First-principles data

| formula | symmetry | method | result |
|---|---|---|---|
| SrPd$_6$Al$_4$ | P$\bar{6}$m2 | r2SCAN | total spin moment 0.00 μB/formula unit |
| cristobalite-type BPO4 | I-4 | HSE06 | magnetic moment 0.00 μB per formula unit |